Simulation summary

When La2HfO5 (Pnma) is calculated with HSE06 hybrid DFT, the cell volume V (Z = 4) is 522.6 Å³.
We ran HSE06 hybrid DFT on Ba2CaSSe3Sr (Pm) and found that its cell volume V is 252.0 Å³ and its number of atoms in the cell is 8.
When Cr3Ga5Sr (P4/nmm) is calculated with r2SCAN meta-GGA, the cell volume V is 325.8 Å³ and the number of atoms in the cell is 18.
When Be2Cd2STe3 (Pmm2) is calculated with HSE06 hybrid DFT, the cell volume V (8 atoms) is 207.3 Å³.
When TaN (P63/mmc) is calculated with HISS, the cell volume V is 41.61 Å³ and the number of formula units Z is 2.
We ran r2SCAN meta-GGA on AlFe6Ge (P4/mmm) and found that its cell volume V is 91.76 Å³ and its number of formula units Z is 1.
When Ca4Ag5Zn2 (P2/m) is calculated with r2SCAN meta-GGA, the cell volume V (11 atoms) is 258.8 Å³.
When AlGa2P2Sb (Imm2) is calculated with vdW-DF3-opt1, the cell volume V (Z = 2) is 276.6 Å³.
We ran HSE06+D3 on BaS2SeSn (Pnma) and found that its cell volume V is 489.6 Å³ and its number of atoms in the cell is 20.
We ran DFT (PBEsol) on Co3Ni2Si10 (I4/mmm) and found that its cell volume V (30 atoms) is 378.3 Å³ and its volume per atom is 12.61 Å³.
When perovskite AlCTi3 is calculated with PET-OMAD-S (machine-learned potential), the cell volume V is 70.97 Å³ and the number of atoms in the cell is 5.
We ran r2SCAN+SOC on Mo8Ta (I4/mmm) and found that its cell volume V is 285.6 Å³, its number of formula units Z is 2 and its volume per atom is 15.87 Å³.
We ran r2SCAN meta-GGA on GaOSr3 (Imma) and found that its cell volume V (20 atoms) is 536.0 Å³.
When Cl2Fe2O4Sr3 (I4/mmm) is calculated with r2SCAN+U, the cell volume V is 366.5 Å³, the number of atoms in the cell is 22 and the volume per atom is 16.66 Å³.
When N2O6Ra (Pnma) is calculated with r2SCAN+rVV10, the cell volume V (Z = 4) is 534.2 Å³.
When BiS3Sb (Pmn21) is calculated with SevenNet-0+D3(BJ) (machine-learned potential), the cell volume V (Z = 4) is 466.0 Å³.
We ran DFT (PBEsol) on FeNb2Ta2 (I4/mmm) (remark: doubtful: it relaxed to a cell whose proportions differ from the given one's by over 8%) and found that its cell volume V (Z = 2) is 160.3 Å³.
We ran HSE06 hybrid DFT on Cs2F6OW (Cc) and found that its cell volume V (40 atoms) is 829.6 Å³.
We ran r2SCAN meta-GGA on N3Nb5Ta (Cm) and found that its cell volume V (Z = 2) is 241.9 Å³.
We ran DFT (PBEsol) on ordered Cd0.25Mg0.75S (P3m1) and found that its cell volume V (16 atoms) is 368.9 Å³.
We ran r2SCAN+U on Fr2O12SrV4 (P4/mmm) and found that its cell volume V (Z = 1) is 357.8 Å³.
We ran DFT (PBEsol) on MgBi4O8 (P-1) and found that its cell volume V is 196.5 Å³, its number of formula units Z is 1 and its volume per atom is 15.12 Å³.
We ran PET-MAD-S 1.6 (machine-learned potential) on Mo3NbTaTi (Cmm2) and found that its cell volume V is 198.2 Å³, its number of formula units Z is 2 and its volume per atom is 16.51 Å³.
When CrLa4OSe6 (Pmn21) is calculated with r2SCAN meta-GGA, the cell volume V (48 atoms) is 1180 Å³.
When Be2HOs2PSi (P1) is calculated with r2SCAN meta-GGA, the cell volume V (7 atoms) is 71.61 Å³.
We ran DFT (PBEsol) on CGe2Si5 (P3m1) and found that its cell volume V is 144.1 Å³ and its number of formula units Z is 1.
We ran r2SCAN+rVV10 on Bi2LuV (Cmcm) and found that its cell volume V is 2537 Å³, its number of formula units Z is 24 and its volume per atom is 26.43 Å³.
We ran r2SCAN meta-GGA on NiGa8Sn7F40 (P1) and found that its cell volume V is 761.0 Å³ and its number of atoms in the cell is 56.
We ran HSE06 hybrid DFT on LaY4Ta2O12 (Cm) and found that its cell volume V is 522.5 Å³ and its number of atoms in the cell is 38.
When chalcopyrite As2MgSi (I-42d) is calculated with r2SCAN meta-GGA, the cell volume V (Z = 4) is 373.9 Å³.
When Nb2B2O7(C2O4) (Cm) is calculated with r2SCAN+rVV10, the cell volume V is 586.8 Å³ and the number of formula units Z is 2.
When In3Ga2Sb5 (I-4m2) is calculated with PET-OMAD-S (machine-learned potential), the cell volume V is 642.3 Å³ and the number of formula units Z is 2.